Computed values

We ran r2SCAN on Sc2RhSi [Amm2] and found that its density of states at the Fermi level is 0.66 per eV per atom.
We ran r2SCAN on Ba3LaAu2Ga6 [P6/mmm] and found that its density of states at the Fermi level is 0.71 per eV per atom.
When Sc4Ru3Al [P4/mmm] is calculated with r2SCAN, the density of states at the Fermi level is 0.60 per eV per atom.
We ran r2SCAN on W3CoB4 [Pmm2] and found that its density of states at the Fermi level is 0.34 per eV per atom.